{"compound": "Ca2AgF6", "space_group": "P-1", "method": "DFT-r2SCAN", "opposite-spin valence band edge below the VBM [eV]": 0.06, "onset of opposite-spin states above the bottom of the conduction band [eV]": 4.18}